[r²SCAN+rVV10 with HSE06 band edges] hexagonal WN (10-10) on top of orthorhombic LaOS (201) (remark: this method failed a lab check: a barrier's change between two metals on one substrate): Schottky barrier Φn = 1.51 eV, Schottky barrier Φp = 1.01 eV